perovskite TbCrO$_3$
functional: r2SCAN+U
vibrational free energy (50 K): 67 meV/atom
vibrational free energy (100 K): 66 meV/atom
vibrational free energy (200 K): 58 meV/atom
vibrational free energy (298 K): 43 meV/atom
vibrational free energy (600 K): -40 meV/atom
vibrational free energy (1000 K): -205 meV/atom

K$_2$Sm$_2$IrO$_7$ (space group R$\bar{3}$c, rhombohedral)
functional: r²SCAN
vibrational free energy (50 K): 55 meV/atom
vibrational free energy (100 K): 53 meV/atom
vibrational free energy (200 K): 40 meV/atom
vibrational free energy (298 K): 19 meV/atom
vibrational free energy (600 K): -84 meV/atom
vibrational free energy (1000 K): -278 meV/atom